Simulation summary

monoclinic C24H28N2O4 (space group C2/c), under 1 GPa pressure by r²SCAN+D3(BJ) -> first-shell H bond distance (max.) 1.091 Å, ΔV/V0 -6.782 %